When tetragonal Ba5Sb2O2 (space group P4/mmm, No. 123) is calculated with r²SCAN with spin–orbit coupling (remark: The undoped crystal's own electrons and holes change the coefficient by 10 μV/K or more up to 10¹⁸ per cm³ at 600 K and up to 10¹⁹ at 900 K, and the second set's often at heavier doping and lower temperature too. Those values hang on the gap, and on giving electrons and holes the same relaxation time. r2SCAN usually makes a gap too narrow. HSE06 gives these bands a gap of 0.68 eV), the undoped conductivity over relaxation time (a, 300 K) is 0.00011 ×10¹⁸ per Ω m s, the undoped conductivity over relaxation time (a, 600 K) is 0.025 ×10¹⁸ per Ω m s, the undoped conductivity over relaxation time (a, 900 K) is 0.19 ×10¹⁸ per Ω m s, the undoped conductivity over relaxation time (c, 300 K) is 0.00013 ×10¹⁸ per Ω m s, the undoped conductivity over relaxation time (c, 600 K) is 0.032 ×10¹⁸ per Ω m s and the undoped conductivity over relaxation time (c, 900 K) is 0.27 ×10¹⁸ per Ω m s. When Ca4Bi2O (space group I4/mmm) is calculated with r²SCAN with spin–orbit coupling (remark: The undoped crystal's own electrons and holes change the coefficient by 10 μV/K or more up to 10¹⁸ per cm³ at 900 K, and the second set's often at heavier doping and lower temperature too. Those values hang on the gap, and on giving electrons and holes the same relaxation time. r2SCAN usually makes a gap too narrow. HSE06 gives these bands a gap of 0.87 eV), the undoped conductivity over relaxation time (300 K) is 3.1e-06 ×10¹⁸ per Ω m s, the undoped conductivity over relaxation time (600 K) is 0.0053 ×10¹⁸ per Ω m s and the undoped conductivity over relaxation time (900 K) is 0.081 ×10¹⁸ per Ω m s. When AgCu2PSe4 (space group I-42m) is calculated with r²SCAN with spin–orbit coupling (remark: The undoped crystal's own electrons and holes change the coefficient by 10 μV/K or more up to 10¹⁸ per cm³ at 600 K and up to 10¹⁹ at 900 K, and the second set's often at heavier doping and lower temperature too. Those values, of which some even have their sign reversed, hang on the gap, and on giving electrons and holes the same relaxation time. r2SCAN usually makes a gap too narrow. HSE06 gives these bands a gap of 1.22 eV), the undoped conductivity over relaxation time (a, 300 K) is 5e-05 ×10¹⁸ per Ω m s, the undoped conductivity over relaxation time (a, 600 K) is 0.025 ×10¹⁸ per Ω m s, the undoped conductivity over relaxation time (a, 900 K) is 0.26 ×10¹⁸ per Ω m s, the undoped conductivity over relaxation time (c, 300 K) is 6.6e-05 ×10¹⁸ per Ω m s, the undoped conductivity over relaxation time (c, 600 K) is 0.030 ×10¹⁸ per Ω m s and the undoped conductivity over relaxation time (c, 900 K) is 0.27 ×10¹⁸ per Ω m s. We ran r²SCAN with spin–orbit coupling on triclinic PdSb2F12 (space group P-1, No. 2) (remark: The undoped crystal's own electrons and holes change the coefficient by 10 μV/K or more up to 10¹⁹ per cm³ at 600 K and up to 10²⁰ at 900 K, and the second set's often at heavier doping and lower temperature too. Those values, of which some even have their sign reversed, hang on the gap, and on giving electrons and holes the same relaxation time. r2SCAN usually makes a gap too narrow. HSE06 gives these bands a gap of 2.87 eV; The holes are so heavy that they may hop rather than move in bands, which the calculation assumes) and found that its undoped conductivity over relaxation time (600 K) is 0.0029 ×10¹⁸ per Ω m s and its undoped conductivity over relaxation time (900 K) is 0.052 ×10¹⁸ per Ω m s. When orthorhombic Ca2Pd2Ge (space group Fdd2, No. 43) is calculated with HSE06 with spin–orbit coupling, the undoped conductivity over relaxation time (300 K) is 41 ×10¹⁸ per Ω m s, the undoped conductivity over relaxation time (600 K) is 53 ×10¹⁸ per Ω m s and the undoped conductivity over relaxation time (900 K) is 65 ×10¹⁸ per Ω m s. When ZnSnSb2 (space group I-42d) is calculated with r²SCAN with spin–orbit coupling (remark: The undoped crystal's own electrons and holes change the coefficient by 10 μV/K or more up to 10¹⁸ per cm³ at 300 K, up to 10¹⁹ at 600 K and up to 10²⁰ at 900 K, and the second set's often at heavier doping and lower temperature too. Those values, of which some even have their sign reversed, hang on the gap, and on giving electrons and holes the same relaxation time. r2SCAN usually makes a gap too narrow), the undoped conductivity over relaxation time (300 K) is 0.18 ×10¹⁸ per Ω m s, the undoped conductivity over relaxation time (600 K) is 0.93 ×10¹⁸ per Ω m s and the undoped conductivity over relaxation time (900 K) is 2.9 ×10¹⁸ per Ω m s. We ran r²SCAN with spin–orbit coupling on orthorhombic Ca3Al2Ge2 (space group Immm, No. 71) (remark: The undoped crystal's own electrons and holes change the coefficient by 10 μV/K or more up to 10²¹ per cm³ at 300 K, up to 10²¹ at 600 K and up to 10²¹ at 900 K, and the second set's often at heavier doping and lower temperature too. Those values, of which some even have their sign reversed, hang on the overlap, and on giving electrons and holes the same relaxation time. r2SCAN can close a real gap. HSE06 gives these bands no gap) and found that its undoped conductivity over relaxation time (300 K) is 140 ×10¹⁸ per Ω m s, its undoped conductivity over relaxation time (600 K) is 140 ×10¹⁸ per Ω m s and its undoped conductivity over relaxation time (900 K) is 140 ×10¹⁸ per Ω m s. When monoclinic AuSbTe (space group C2/c, No. 15) is calculated with HSE06 with spin–orbit coupling, the undoped conductivity over relaxation time (300 K) is 0.0035 ×10¹⁸ per Ω m s, the undoped conductivity over relaxation time (600 K) is 0.44 ×10¹⁸ per Ω m s and the undoped conductivity over relaxation time (900 K) is 2.7 ×10¹⁸ per Ω m s. We ran HSE06 with spin–orbit coupling on cubic HfOs (space group Pm-3m, No. 221) and found that its undoped conductivity over relaxation time (300 K) is 190 ×10¹⁸ per Ω m s, its undoped conductivity over relaxation time (600 K) is 200 ×10¹⁸ per Ω m s and its undoped conductivity over relaxation time (900 K) is 200 ×10¹⁸ per Ω m s. When rock-salt ErSb is calculated with hybrid DFT (HSE06), the undoped conductivity over relaxation time (300 K) is 120 ×10¹⁸ per Ω m s, the undoped conductivity over relaxation time (600 K) is 120 ×10¹⁸ per Ω m s and the undoped conductivity over relaxation time (900 K) is 120 ×10¹⁸ per Ω m s. We ran r²SCAN with spin–orbit coupling on trigonal SrIr2P2 (space group P3221, No. 154) (remark: The undoped crystal's own electrons and holes change the coefficient by 10 μV/K or more up to 10¹⁸ per cm³ at 300 K, up to 10²⁰ at 600 K and up to 10²⁰ at 900 K, and the second set's often at heavier doping and lower temperature too. Those values, of which some even have their sign reversed, hang on the gap, and on giving electrons and holes the same relaxation time. r2SCAN usually makes a gap too narrow. HSE06 gives these bands a gap of 0.51 eV) and found that its undoped conductivity over relaxation time (a, 300 K) is 0.021 ×10¹⁸ per Ω m s, its undoped conductivity over relaxation time (a, 600 K) is 0.81 ×10¹⁸ per Ω m s, its undoped conductivity over relaxation time (a, 900 K) is 3.2 ×10¹⁸ per Ω m s, its undoped conductivity over relaxation time (c, 300 K) is 0.034 ×10¹⁸ per Ω m s, its undoped conductivity over relaxation time (c, 600 K) is 1.4 ×10¹⁸ per Ω m s and its undoped conductivity over relaxation time (c, 900 K) is 5.5 ×10¹⁸ per Ω m s. We ran r²SCAN with spin–orbit coupling on BaSr5Te6 (space group C2/m) and found that its undoped conductivity over relaxation time (900 K) is 0.00011 ×10¹⁸ per Ω m s. When Cu2HgSnSe2S2 (space group C2) is calculated with r²SCAN with spin–orbit coupling (remark: The undoped crystal's own electrons and holes change the coefficient by 10 μV/K or more up to 10¹⁹ per cm³ at 300 K, up to 10²⁰ at 600 K and up to 10²⁰ at 900 K, and the second set's often at heavier doping and lower temperature too. Those values, of which some even have their sign reversed, hang on the gap, and on giving electrons and holes the same relaxation time. r2SCAN can close a real gap. HSE06 gives these bands a gap of 0.49 eV), the undoped conductivity over relaxation time (third, 300 K) is 0.70 ×10¹⁸ per Ω m s, the undoped conductivity over relaxation time (third, 600 K) is 2.0 ×10¹⁸ per Ω m s and the undoped conductivity over relaxation time (third, 900 K) is 4.0 ×10¹⁸ per Ω m s. We ran r²SCAN with spin–orbit coupling on monoclinic Mg2Pt3O8 (space group C2/m, No. 12) and found that its undoped conductivity over relaxation time (900 K) is 0.00024 ×10¹⁸ per Ω m s. We ran r²SCAN with spin–orbit coupling on tetragonal Ag2MgGeSe4 (space group I-4, No. 82) (remark: The undoped crystal's own electrons and holes change the coefficient by 10 μV/K or more up to 10¹⁸ per cm³ at 900 K, and the second set's often at heavier doping and lower temperature too. Those values hang on the gap, and on giving electrons and holes the same relaxation time. r2SCAN usually makes a gap too narrow. HSE06 gives these bands a gap of 1.54 eV) and found that its undoped conductivity over relaxation time (a, 600 K) is 0.00035 ×10¹⁸ per Ω m s, its undoped conductivity over relaxation time (a, 900 K) is 0.017 ×10¹⁸ per Ω m s, its undoped conductivity over relaxation time (c, 600 K) is 0.00037 ×10¹⁸ per Ω m s and its undoped conductivity over relaxation time (c, 900 K) is 0.018 ×10¹⁸ per Ω m s. When MgMo3S4 (space group P-1) is calculated with r²SCAN with spin–orbit coupling (remark: The undoped crystal's own electrons and holes change the coefficient by 10 μV/K or more up to 10¹⁸ per cm³ at 900 K, and the second set's often at heavier doping and lower temperature too. Those values hang on the gap, and on giving electrons and holes the same relaxation time. r2SCAN usually makes a gap too narrow. HSE06 gives these bands a gap of 1.89 eV), the undoped conductivity over relaxation time (best conducting, 900 K) is 0.0046 ×10¹⁸ per Ω m s, the undoped conductivity over relaxation time (second, 900 K) is 0.0040 ×10¹⁸ per Ω m s and the undoped conductivity over relaxation time (third, 900 K) is 0.0027 ×10¹⁸ per Ω m s. When cubic In8As7P (space group F-43m, No. 216) is calculated with HSE06 with spin–orbit coupling, the undoped conductivity over relaxation time (300 K) is 0.00013 ×10¹⁸ per Ω m s, the undoped conductivity over relaxation time (600 K) is 0.033 ×10¹⁸ per Ω m s and the undoped conductivity over relaxation time (900 K) is 0.25 ×10¹⁸ per Ω m s. When monoclinic CaYAgSe3 (space group P21/m, No. 11) is calculated with HSE06 with spin–orbit coupling, the undoped conductivity over relaxation time (900 K) is 0.00054 ×10¹⁸ per Ω m s. We ran HSE06 with spin–orbit coupling on tetragonal HgZnSe2 (space group I-42d, No. 122) and found that its undoped conductivity over relaxation time (a, 600 K) is 0.00046 ×10¹⁸ per Ω m s, its undoped conductivity over relaxation time (a, 900 K) is 0.017 ×10¹⁸ per Ω m s, its undoped conductivity over relaxation time (c, 600 K) is 0.00045 ×10¹⁸ per Ω m s and its undoped conductivity over relaxation time (c, 900 K) is 0.017 ×10¹⁸ per Ω m s. We ran r²SCAN with spin–orbit coupling on monoclinic Cu2ZrSe2S (space group C2/m, No. 12) (remark: The undoped crystal's own electrons and holes change the coefficient by 10 μV/K or more up to 10¹⁸ per cm³ at 600 K and up to 10¹⁹ at 900 K, and the second set's often at heavier doping and lower temperature too. Those values hang on the gap, and on giving electrons and holes the same relaxation time. r2SCAN usually makes a gap too narrow) and found that its undoped conductivity over relaxation time (third, 300 K) is 3.4e-06 ×10¹⁸ per Ω m s, its undoped conductivity over relaxation time (third, 600 K) is 0.0040 ×10¹⁸ per Ω m s and its undoped conductivity over relaxation time (third, 900 K) is 0.053 ×10¹⁸ per Ω m s. We ran r²SCAN+U with spin–orbit coupling on monoclinic Zn2Ni3O8 (space group C2/m, No. 12) (remark: The undoped crystal's own electrons and holes change the coefficient by 10 μV/K or more up to 10¹⁹ per cm³ at 900 K, and the second set's often at heavier doping and lower temperature too. Those values hang on the gap, and on giving electrons and holes the same relaxation time. HSE06 gives these bands a gap of 2.32 eV) and found that its undoped conductivity over relaxation time (best conducting, 600 K) is 0.00071 ×10¹⁸ per Ω m s, its undoped conductivity over relaxation time (best conducting, 900 K) is 0.035 ×10¹⁸ per Ω m s, its undoped conductivity over relaxation time (second, 600 K) is 0.00058 ×10¹⁸ per Ω m s, its undoped conductivity over relaxation time (second, 900 K) is 0.029 ×10¹⁸ per Ω m s, its undoped conductivity over relaxation time (third, 600 K) is 0.00033 ×10¹⁸ per Ω m s and its undoped conductivity over relaxation time (third, 900 K) is 0.016 ×10¹⁸ per Ω m s. We ran r²SCAN with spin–orbit coupling on monoclinic Sc3OsC4 (space group C2/m, No. 12) (remark: The undoped crystal's own electrons and holes change the coefficient by 10 μV/K or more up to 10²¹ per cm³ at 300 K, up to 10²¹ at 600 K and up to 10²¹ at 900 K, and the second set's often at heavier doping and lower temperature too. Those values hang on the overlap, and on giving electrons and holes the same relaxation time. r2SCAN can close a real gap. HSE06 gives these bands no gap) and found that its undoped conductivity over relaxation time (third, 300 K) is 59 ×10¹⁸ per Ω m s, its undoped conductivity over relaxation time (third, 600 K) is 61 ×10¹⁸ per Ω m s and its undoped conductivity over relaxation time (third, 900 K) is 64 ×10¹⁸ per Ω m s. We ran HSE06 with spin–orbit coupling on monoclinic CsAuSe3 (space group C2/c, No. 15) and found that its undoped conductivity over relaxation time (900 K) is 0.00013 ×10¹⁸ per Ω m s. We ran HSE06 with spin–orbit coupling on monoclinic TaAs2 (space group C2/m, No. 12) and found that its undoped conductivity over relaxation time (best conducting, 300 K) is 11 ×10¹⁸ per Ω m s, its undoped conductivity over relaxation time (best conducting, 600 K) is 20 ×10¹⁸ per Ω m s, its undoped conductivity over relaxation time (best conducting, 900 K) is 29 ×10¹⁸ per Ω m s, its undoped conductivity over relaxation time (second, 300 K) is 7.1 ×10¹⁸ per Ω m s, its undoped conductivity over relaxation time (second, 600 K) is 14 ×10¹⁸ per Ω m s and its undoped conductivity over relaxation time (second, 900 K) is 23 ×10¹⁸ per Ω m s.